Ag2CuMnO4 (P2/m) | r2SCAN+U shifted to the HSE06 gap | theoretical absorption onset relative to the band gap 0.51 eV | energy at which direct absorption first reaches 10 per micrometre 2.94 eV | direct absorption coefficient at 589 nm 0.13 per μm | ideal solar conversion efficiency of a 0.5 micron thick PV cell without phonon-assisted absorption 14.6 %
GdSb2O4Cl (P4/mmm) | r2SCAN shifted to the HSE06 gap | theoretical absorption onset relative to the band gap 0.86 eV | energy at which direct absorption first reaches 10 per micrometre 3.91 eV | direct absorption coefficient at 589 nm 0.00 per μm | ideal solar conversion efficiency of a 0.5 micron thick PV cell without phonon-assisted absorption 6.8 %
FeSeO4 (Pnma) | r2SCAN+U shifted to the HSE06 gap | theoretical absorption onset relative to the band gap 0.92 eV | energy at which direct absorption first reaches 10 per micrometre 5.17 eV | direct absorption coefficient at 589 nm 0.00 per μm | ideal solar conversion efficiency of a 0.5 micron thick PV cell without phonon-assisted absorption 1.1 %
AuAcSbH (P3m1, trigonal) | r2SCAN shifted to the HSE06 gap | theoretical absorption onset relative to the band gap 0.85 eV | energy at which direct absorption first reaches 10 per micrometre 1.52 eV | direct absorption coefficient at 589 nm 40 per μm | ideal solar conversion efficiency of a 0.5 micron thick PV cell without phonon-assisted absorption 4.6 %
Bi4Ni4Zr3 (I-42m, tetragonal) | r2SCAN shifted to the HSE06 gap | theoretical absorption onset relative to the band gap 0.70 eV | energy at which direct absorption first reaches 10 per micrometre 1.57 eV | direct absorption coefficient at 589 nm 62 per μm | ideal solar conversion efficiency of a 0.5 micron thick PV cell without phonon-assisted absorption 11.6 %
TaRbOI4 (C2, monoclinic) | r2SCAN+rVV10 shifted to the HSE06 gap | theoretical absorption onset relative to the band gap 0.43 eV | energy at which direct absorption first reaches 10 per micrometre 2.41 eV | direct absorption coefficient at 589 nm 0.62 per μm | ideal solar conversion efficiency of a 0.5 micron thick PV cell without phonon-assisted absorption 17.1 %
Ag2IrF7 (C2/c) | r2SCAN shifted to the HSE06 gap | theoretical absorption onset relative to the band gap 0.03 eV | direct absorption coefficient at 589 nm 0.00 per μm | ideal solar conversion efficiency of a 0.5 micron thick PV cell without phonon-assisted absorption 10.8 %
SrYbCN2Cl2 (Cm, monoclinic) | r2SCAN shifted to the HSE06 gap+SOC | theoretical absorption onset relative to the band gap 0.21 eV | energy at which direct absorption first reaches 10 per micrometre 2.90 eV | direct absorption coefficient at 589 nm 0.00 per μm | ideal solar conversion efficiency of a 0.5 micron thick PV cell without phonon-assisted absorption 8.3 %
KMgNiCl6 (C2) | r2SCAN+U+rVV10 shifted to the HSE06 gap | theoretical absorption onset relative to the band gap 0.01 eV | energy at which direct absorption first reaches 10 per micrometre 1.72 eV | ideal solar conversion efficiency of a 0.5 micron thick PV cell without phonon-assisted absorption 30.2 %
PdBa2H4 (Pnma, orthorhombic) | r2SCAN shifted to the HSE06 gap | theoretical absorption onset relative to the band gap 0.12 eV | energy at which direct absorption first reaches 10 per micrometre 2.57 eV | direct absorption coefficient at 589 nm 0.00 per μm | ideal solar conversion efficiency of a 0.5 micron thick PV cell without phonon-assisted absorption 12.4 %
NpAc2Na3Te6 (C2/m, monoclinic) | r2SCAN+rVV10 shifted to the HSE06 gap | theoretical absorption onset relative to the band gap 0.28 eV | energy at which direct absorption first reaches 10 per micrometre 3.23 eV | direct absorption coefficient at 589 nm 0.00 per μm | ideal solar conversion efficiency of a 0.5 micron thick PV cell without phonon-assisted absorption 14.9 %
RbLiSiAs2 (C2/m) | r2SCAN+rVV10 shifted to the HSE06 gap | theoretical absorption onset relative to the band gap 0.29 eV | energy at which direct absorption first reaches 10 per micrometre 2.65 eV | direct absorption coefficient at 589 nm 2.5 per μm | ideal solar conversion efficiency of a 0.5 micron thick PV cell without phonon-assisted absorption 14.2 %
P2Te2S9 (Cc, monoclinic) | r2SCAN+rVV10 shifted to the HSE06 gap | theoretical absorption onset relative to the band gap 0.12 eV | energy at which direct absorption first reaches 10 per micrometre 2.20 eV | direct absorption coefficient at 589 nm 0.00 per μm | ideal solar conversion efficiency of a 0.5 micron thick PV cell without phonon-assisted absorption 18.5 %
Mn2PuO6 (Pnnm) | r2SCAN+U shifted to the HSE06 gap | theoretical absorption onset relative to the band gap 0.00 eV | energy at which direct absorption first reaches 10 per micrometre 1.30 eV | direct absorption coefficient at 589 nm 15 per μm | ideal solar conversion efficiency of a 0.5 micron thick PV cell without phonon-assisted absorption 32.9 %
UPbCs2S4 (P2/m, monoclinic) | r2SCAN+rVV10 shifted to the HSE06 gap | theoretical absorption onset relative to the band gap 0.34 eV | energy at which direct absorption first reaches 10 per micrometre 3.03 eV | direct absorption coefficient at 589 nm 0.00 per μm | ideal solar conversion efficiency of a 0.5 micron thick PV cell without phonon-assisted absorption 8.2 %
MgHgS2 (I-42d) | r2SCAN shifted to the HSE06 gap | theoretical absorption onset relative to the band gap 0.06 eV | energy at which direct absorption first reaches 10 per micrometre 3.25 eV | direct absorption coefficient at 589 nm 0.00 per μm | ideal solar conversion efficiency of a 0.5 micron thick PV cell without phonon-assisted absorption 15.9 %
TaNbPt2Ga2 (Pm) | r2SCAN shifted to the HSE06 gap | theoretical absorption onset relative to the band gap 0.06 eV | energy at which direct absorption first reaches 10 per micrometre 1.74 eV | direct absorption coefficient at 589 nm 23 per μm | ideal solar conversion efficiency of a 0.5 micron thick PV cell without phonon-assisted absorption 31.5 %
Pb2VO9As2 (P2_1/c, monoclinic) | r2SCAN+U shifted to the HSE06 gap | theoretical absorption onset relative to the band gap 1.40 eV | energy at which direct absorption first reaches 10 per micrometre 4.99 eV | direct absorption coefficient at 589 nm 0.00 per μm | ideal solar conversion efficiency of a 0.5 micron thick PV cell without phonon-assisted absorption 1.3 %
MgBi2S4 (R-3m, rhombohedral) | r2SCAN+rVV10 shifted to the HSE06 gap | theoretical absorption onset relative to the band gap 0.55 eV | energy at which direct absorption first reaches 10 per micrometre 2.83 eV | direct absorption coefficient at 589 nm 0.54 per μm | ideal solar conversion efficiency of a 0.5 micron thick PV cell without phonon-assisted absorption 16.5 %
CrMoSe2S2 (P-6m2) | r2SCAN+rVV10 shifted to the HSE06 gap | theoretical absorption onset relative to the band gap 0.55 eV | energy at which direct absorption first reaches 10 per micrometre 0.82 eV | direct absorption coefficient at 589 nm 16 per μm | ideal solar conversion efficiency of a 0.5 micron thick PV cell without phonon-assisted absorption 1.8 %
(NH4)2C6O8N6 (C2/m, monoclinic) | r2SCAN+rVV10 shifted to the HSE06 gap | theoretical absorption onset relative to the band gap 0.33 eV | energy at which direct absorption first reaches 10 per micrometre 2.05 eV | ideal solar conversion efficiency of a 0.5 micron thick PV cell without phonon-assisted absorption 18.7 %
Al2SiTe (I-42d, tetragonal) | r2SCAN+rVV10 shifted to the HSE06 gap | theoretical absorption onset relative to the band gap 0.95 eV | energy at which direct absorption first reaches 10 per micrometre 2.97 eV | direct absorption coefficient at 589 nm 0.028 per μm | ideal solar conversion efficiency of a 0.5 micron thick PV cell without phonon-assisted absorption 7.8 %
CuGd2TlS4 (Cmcm, orthorhombic) | r2SCAN shifted to the HSE06 gap | theoretical absorption onset relative to the band gap 1.02 eV | energy at which direct absorption first reaches 10 per micrometre 3.24 eV | direct absorption coefficient at 589 nm 0.00 per μm | ideal solar conversion efficiency of a 0.5 micron thick PV cell without phonon-assisted absorption 9.7 %
Y6AmO12 (R-3) | r2SCAN shifted to the HSE06 gap | theoretical absorption onset relative to the band gap 0.18 eV | energy at which direct absorption first reaches 10 per micrometre 2.83 eV | direct absorption coefficient at 589 nm 1.3 per μm | ideal solar conversion efficiency of a 0.5 micron thick PV cell without phonon-assisted absorption 18.4 %
La2SbN (Pnma) | r2SCAN+rVV10 shifted to the HSE06 gap | theoretical absorption onset relative to the band gap 0.01 eV | energy at which direct absorption first reaches 10 per micrometre 1.85 eV | direct absorption coefficient at 589 nm 18 per μm | ideal solar conversion efficiency of a 0.5 micron thick PV cell without phonon-assisted absorption 17.4 %
Pd2BaSe4 (P2_1/m, monoclinic) | r2SCAN+rVV10 shifted to the HSE06 gap | theoretical absorption onset relative to the band gap 0.32 eV | energy at which direct absorption first reaches 10 per micrometre 1.94 eV | direct absorption coefficient at 589 nm 22 per μm | ideal solar conversion efficiency of a 0.5 micron thick PV cell without phonon-assisted absorption 23.8 %
AlGaAcH (P3m1, trigonal) | r2SCAN shifted to the HSE06 gap | theoretical absorption onset relative to the band gap 0.76 eV | energy at which direct absorption first reaches 10 per micrometre 1.13 eV | direct absorption coefficient at 589 nm 74 per μm | ideal solar conversion efficiency of a 0.5 micron thick PV cell without phonon-assisted absorption 2.3 %
CsKTl2Te2 (P-3m1) | r2SCAN+rVV10 shifted to the HSE06 gap | theoretical absorption onset relative to the band gap 0.54 eV | energy at which direct absorption first reaches 10 per micrometre 2.53 eV | direct absorption coefficient at 589 nm 0.00 per μm | ideal solar conversion efficiency of a 0.5 micron thick PV cell without phonon-assisted absorption 11.8 %
CuTlKBr4 (P2_1/m, monoclinic) | r2SCAN+rVV10 shifted to the HSE06 gap | theoretical absorption onset relative to the band gap 0.10 eV | energy at which direct absorption first reaches 10 per micrometre 1.98 eV | ideal solar conversion efficiency of a 0.5 micron thick PV cell without phonon-assisted absorption 29.7 %
MnTlNa2O4 (P2/m, monoclinic) | r2SCAN+U shifted to the HSE06 gap | theoretical absorption onset relative to the band gap 1.08 eV | energy at which direct absorption first reaches 10 per micrometre 3.92 eV | direct absorption coefficient at 589 nm 0.19 per μm | ideal solar conversion efficiency of a 0.5 micron thick PV cell without phonon-assisted absorption 6.4 %
PuAcRb2S4 (P2/m, monoclinic) | r2SCAN+rVV10 shifted to the HSE06 gap | theoretical absorption onset relative to the band gap 0.59 eV | energy at which direct absorption first reaches 10 per micrometre 4.22 eV | direct absorption coefficient at 589 nm 0.00 per μm | ideal solar conversion efficiency of a 0.5 micron thick PV cell without phonon-assisted absorption 6.0 %
C7H13FeNO9 (P-1) | r2SCAN+U+rVV10 shifted to the HSE06 gap | theoretical absorption onset relative to the band gap 0.01 eV | energy at which direct absorption first reaches 10 per micrometre 4.20 eV | direct absorption coefficient at 589 nm 2.1 per μm | ideal solar conversion efficiency of a 0.5 micron thick PV cell without phonon-assisted absorption 17.5 %